Simulation summary

At the DFT (r2SCAN) level, tetragonal PdCdK₂F₆ in P4/mmm, #123 shows a unit cell volume (Z = 2) of 324.2 Å³.
At the TM level, cubic InNi₂Sc in Fm3̄m, #225 shows a volume of the unit cell of 238.9 Å³ and a number of formula units Z of 4.
According to PET-OMat-S (machine-learned potential), tetragonal RhSr₂H₅ in I4mm, #107 has a cell volume V of 222.9 Å³ and a number of atoms in the cell of 16.
At the DFT (r2SCAN) level, Li2TlIO6 in R3 shows a unit-cell volume (hexagonal axes) of 332.4 Å³ and a number of formula units Z of 3.
According to MACE-MPA-0 (machine-learned potential), MgZn2Se3 in P-3m1 has a volume of the conventional unit cell (6 atoms) of 118.7 Å³ and a volume per atom of 19.78 Å³.
According to DFT (r2SCAN), monoclinic GaPdBa in P2₁/c, #14 has a unit cell volume (12 atoms) of 328.6 Å³ and a volume per atom of 27.39 Å³.
At the DFT (PBEsol) level, rhombohedral ReCaF₆ in R3̄, #148 shows a cell volume V (hexagonal axes, 24 atoms) of 413.7 Å³.
According to DFT (PBEsol), rhombohedral Pt₂Nb₃Ti₃ in R32, #155 has a conventional cell volume (hexagonal axes) of 386.5 Å³ and a number of atoms in the cell of 24.